ZnBeTe2 (I-42d) by r²SCAN and r²SCAN+rVV10 → high-frequency relative permittivity 7.39, ε_ion 1.98, refractive index 2.72, double refraction 0.029, sub-bandgap reflectance 0.214, electronic polarisability 16.3 Å³ per formula unit